HSE06 run on Si2O3Cl2 (#5) finished: computed least direct gap = 7.31 eV
r²SCAN+rVV10 run on Cs9GaO4 (110) (#140), terminated by a half-occupied layer of Cs, with Cs beneath finished: work function = 1.93 eV
r²SCAN+SOC run on MgZnSeS (#156), mobile electrons finished: Seebeck coefficient at 600 K (doping 1e+18 per cm³) = -368 μV/K, Seebeck coefficient at 600 K (doping 1e+19 per cm³) = -182 μV/K, Seebeck coefficient at 600 K (doping 1e+20 per cm³) = -57 μV/K
r²SCAN run on MgIr2Ga (#123) finished: states at the Fermi level per eV per atom of its element (Ir 5d) = 0.27, states at the Fermi level per eV per atom of its element (Ga 4s) = 0.013, states at the Fermi level per eV per atom of its element (Ga 4p) = 0.14